Simulation summary

According to optPBE-vdW, the (110) surface plane of CaScSe2 in P4/mmm (thickness t = 5.6 Å) (remark: doubtful: it includes the strain energy of another functional's geometry) has an E_surf of 0.50 J m-2.

According to DFT (r2SCAN), the (02-21) surface plane of Sr2Cd15Sn2 in R-3m has an E_surf of 0.63 J m-2.

According to DFT (r2SCAN), the (110) surface plane of NiZn4 in I4/m (outermost layer Zn, subsurface Zn and Ni) has an E_surf of 1.28 J m-2.

According to r²SCAN-L, the (110) surface plane of Sr2Zn3 in Cmce (thickness t = 9.9 Å) (remark: doubtful: it includes the strain energy of another functional's geometry) has an E_surf of 0.57 J m-2.

According to DFT (r2SCAN), the (010) surface of LaV3Sb4 in Cm has an E_surf of 0.43 J m-2.

At the DFT (r2SCAN) level, the (11-20) surface of La2Si3O9 in P63/m shows an E_surf of 1.07 J m-2.

At the r²SCAN+rVV10 level, the (021) surface plane of TlNbSe3 in Cmc21 shows an E_surf of 0.32 J m-2.

At the DFT (r2SCAN) level, the (210) surface of Rb3ReO5 in P21/c (remark: perhaps lowered by a distortion) shows an E_surf of 0.28 J m-2.

According to DFT (r2SCAN), the (100) surface plane of Ti5Os in Cmmm has an E_surf of 2.20 J m-2.

At the DFT (r2SCAN) level, the (011) surface plane of Cu4P3Se4 in P-1 (outermost layer Se, subsurface Cu) shows an E_surf of 0.11 J m-2.

According to DFT (r2SCAN), the (10-12) surface plane of NaBaAs in P63/mmc (remark: perhaps lowered by a distortion) has an E_surf of 0.54 J m-2.

At the DFT (r2SCAN) level, the (101) surface plane of Cs5SiBiAs2 in Pnma shows an E_surf of 0.20 J m-2.

According to DFT (r2SCAN), the (100) surface of Sr2Sn(OH)8 in P21/c (ending in H (out of OH) over O, H, O (out of OH) and Sr) has an E_surf of 0.34 J m-2.

At the r²SCAN+SOC level, the (100) surface of Nb2S in C2/m (20.4 Å film) (remark: doubtful: it includes the strain energy of another functional's geometry) shows an E_surf of 1.08 J m-2.

At the DFT (r2SCAN) level, the (101) surface plane of LiMg3Co4Mn8S16 in P-4m2 shows an E_surf of 0.81 J m-2.

According to r²SCAN+rVV10, the (110) surface plane of Cu2MgSiTe4 in I-42m (outermost layer half a plane of Cu, subsurface Te) has an E_surf of 0.68 J m-2.

At the r²SCAN+rVV10 level, the (10-10) surface plane of SrP in P-62m shows an E_surf of 1.09 J m-2.

At the DFT (r2SCAN) level, the (011) surface plane of GeSi3O8 in Immm shows an E_surf of 1.27 J m-2.

At the r²SCAN+U level, the (111) surface plane of CuBeAlO4 in Pnma shows an E_surf of 1.60 J m-2.

At the DFT (PBEsol) level, the (113) surface plane of Mg2Pd5P2 in P4/mmm shows an E_surf of 1.37 J m-2.

At the DFT (r2SCAN) level, the (10-11) surface plane of TiMoC2 in R-3m (outermost layer half a plane of Ti, subsurface C) shows an E_surf of 2.61 J m-2.

At the DFT (r2SCAN) level, the (102) surface plane of Cu2MgGeTe4 in I-4 (remark: may be polar) shows an E_surf of 0.41 J m-2.

According to DFT (r2SCAN), the (100) surface of LaIr2GeP in P4/nmm (8.3 Å film) has an E_surf of 1.14 J m-2.

According to DFT (r2SCAN), the (021) surface plane of MgAl6SiP8 in Pm has an E_surf of 0.91 J m-2.